First-principles data

| Formula | Space group | Case | experiment | Functional | Remark | Result |
|---|---|---|---|---|---|---|
| half-Heusler BiPdLa | - | - | - | r2SCAN+SOC | The undoped crystal's own electrons and holes change the coefficient by 10 μV/K or more up to 10¹⁸ per cm³ at 300 K, up to 10¹⁹ at 600 K and up to 10²⁰ at 900 K, and the second set's often at heavier doping and lower temperature too. Those values, of which some even have their sign reversed, hang on the gap, and on giving electrons and holes the same relaxation time. HSE06 gives these bands a gap of 0.24 eV | undoped Seebeck coefficient α at 300 K (scattering rate ∝ DOS) 297 uV/K; undoped Seebeck coefficient α at 600 K (scattering rate ∝ DOS) 166 uV/K; undoped Seebeck coefficient α at 900 K (scattering rate ∝ DOS) 120 uV/K |
| GaZn₇Ag₃ | P3m1 | - | - | DFT-r2SCAN | - | absorptive part of the interband relative permittivity at 0.5 eV 176; absorptive part of the interband relative permittivity at 0.75 eV 87; absorptive part of the interband relative permittivity at 1 eV 62; absorptive part of the interband relative permittivity at 1.25 eV 44; absorptive part of the interband relative permittivity at 1.5 eV 33; absorptive part of the interband relative permittivity at 2 eV 22 |
| K₃As₂Te₄ | P2₁/c | - | - | DD-RSH-CAM with spin-orbit coupling | - | calculated difference between the lowest direct and fundamental band gaps (E_dir − Eg) in DD-RSH-CAM 0.15 eV |
| CuAu₃ | Pm3̄m | biaxially strained by -2% in the (110) plane | - | DFT-PBEsol | - | lowest zone-center optical phonon frequency (negative if imaginary) 77.76 1/cm |
| HfSc₃C₂S₂ | P3m1 | S-site Se (next to 3 Hf and 3 Sc), on 1 of 8 sublattice sites | - | DFT-PBEsol | - | average DOS within approximately ±0.4 eV of the Fermi level 0.263 states/eV per atom |
| In₆YSr₅ | Immm | - | - | DFT-r2SCAN | - | C_abs/V of a small sphere in water (400–700 nm) 23 μm²/μm³; C_abs/V of a small sphere in water (700–1350 nm) 6.3 μm²/μm³ |
| Be₂CoGe | Fm3̄m | - | - | DFT-r2SCAN | - | magnetic moment 0.00 Bohr magnetons per atom |
| CdO (cadmium monoxide) | F4̄3m | - | CdO (Fm-3m): optical gap 2.5 eV (direct) | TPSSh | - | calculated VBM–CBM gap 0.49 eV |